1. Ca3Si2O6(OH)2·2H2O in Cc: r2SCAN+U, scaled to measurement r²SCAN+U emission energy E_em of Mn²⁺ 2.16 eV
2. BaCaZnGa2GeO8 in Pc: r2SCAN+U, scaled to measurement r²SCAN+U emission energy E_em of Mn²⁺ 2.33 eV